First-principles data

We ran r²SCAN on Li3YMn2Zr2N6 (P3m1) (remark: not an altermagnet) and found that its spin polarisation of a current along its best direction is 0.00 %, its largest altermagnetic splitting is 0.00 eV and its mean altermagnetic splitting is 0.000 eV.
When MnNiAl2 (P4/mmm, no. 123) is calculated with r²SCAN (remark: not an altermagnet), the spin polarisation of a current along its best direction is 0.00 %, the largest altermagnetic splitting is 0.00 eV and the mean altermagnetic splitting is 0.000 eV.
When SnV3O8 (P1, no. 1) is calculated with r2SCAN+U (remark: not an altermagnet), the spin polarisation of a current along its best direction is 0.00 %, the largest altermagnetic splitting is 0.00 eV and the mean altermagnetic splitting is 0.000 eV.